Computed values

r²SCAN run on CrRh₂Se₄ (chromium rhodium selenide) (C2/m) finished: magnetic moment = 0.00 μB/atom
r²SCAN run on Hf₄MoPd₃ intermetallic (P4/mmm) finished: nearest neighbours (Hf–Mo) = 2.82 Å, nearest neighbours (Hf–Pd) = 2.86 Å
r²SCAN run on TlCuPO4 (C2/c), neutral O vacancy, site 8f at 0.09 0.14 0.66, O-rich finished: unrelaxed formation energy = 4.70 eV, change of net moment = 0.0 μB
r2SCAN+rVV10 run on C₁₄H₁₈Cu₂N₂O₁₄(1 1̄ 0) (P1̄), O (out of CO) termination above H (out of 3 H), a half-occupied layer of H, a half-occupied layer of O, a half-occupied layer of C, a half-occupied layer of O, a half-occupied layer of H, 2 H (out of 3 H), CO, C (out of CO) and C₂H₂ finished: filled surface states above valence top = 0.14 eV, empty surface states below conduction bottom = 0.13 eV, tensile surface stress averaged over directions = 0.3 N/m
r2SCAN+rVV10 run on Ti6OsTe2 (P-62m) finished: volume = 17.8 Å³/atom
r²SCAN run on HfPd₄Zn₂Ga intermetallic (P4/mmm) finished: volume = 15.1 Å³/atom
r2SCAN+rVV10 run on CdRb₂Cl₂F₂ (I4/mmm) finished: hole mass (in the ab plane) = 3.5 m_e, hole mass (along c) = 21 m_e
r²SCAN run on melilite-type ZnCa₂Si₂O₇ (remark: without LO-TO splitting) finished: highest zone-center phonon = 1026 cm-1
r2SCAN+rVV10 run on Se (C2/m) finished: elastic constant (C46) = -17.1 GPa
r2SCAN with spin–orbit coupling run on LBO (LiB₃O₅) (Pna2₁), holes in the valence band (remark: The holes are so heavy that they may hop rather than move in bands, which the calculation assumes) finished: highest power factor over relaxation time (300 K) = 7.8 ×10¹⁰ W/(m K² s), highest power factor over relaxation time (600 K) = 12 ×10¹⁰ W/(m K² s), highest power factor over relaxation time (900 K) = 12 ×10¹⁰ W/(m K² s)
r2SCAN+rVV10 with HSE06 band edges run on Pb₂O₃ (lead oxide) (R3̄), N_O center (remark: further charges may be stable) finished: zero phonon line (electron capture at charge 0) = 1.37 eV, relaxation energy (electron capture at charge 0) = 0.48 eV, mean phonon energy (electron capture at charge 0) = 45 meV, classical barrier to nonradiative capture (electron capture at charge 0) = 0.41 eV, emission peak if radiative (electron capture at charge 0) = 0.89 eV, emission width at 300 K (electron capture at charge 0) = 0.41 eV
r2SCAN+U run on Li₂Cr₂PaO₇ (lithium chromium protactinium oxide) (Cm) finished: electron effective mass = 3.90 m_e
PBEsol run on Nb2NiAl3 (R-3m) finished: density of states within about 0.2 eV of the Fermi level = 0.611 states/eV per atom, shear modulus (Hill average) = 113.2 GPa, Young's modulus (Hill average) = 277.3 GPa, elastic constant C11 = 317.1 GPa, elastic constant C12 = 72.33 GPa, elastic constant C13 = 105.0 GPa
r2SCAN with spin–orbit coupling run on VFe₄Ga intermetallic (C2/m) finished: magnetic anisotropy constant = 0.63 MJ/m³, magnetic anisotropy energy = 0.058 meV per magnetic atom, magnetic anisotropy field = 1.2 T, magnetic hardness parameter = 0.70, bound on the energy product = 322 kJ/m³, spin magnetisation = 1.27 T
r2SCAN+DMFT on the frontier bands at 600 K run on YCrO₄ (yttrium chromium oxide) (I4₁/amd), bands: r2scan, kelvin: 600 finished: instantaneous local moment along one axis by DMFT on the frontier bands = 1 μB
LDA run on In₂GeSTe₂ (Fmm2) finished: density of states within about 0.4 eV of the Fermi level = 0.395 states/eV per atom